At the LDA level, Co4CdInGe4 in C2/m (remark: doubtful: it includes the strain energy of another functional's geometry) shows a ΔH_mix relative to Co2CdGe2 (P-3m1) and Co2InGe2 (P-3m1) of -4.231 meV/atom.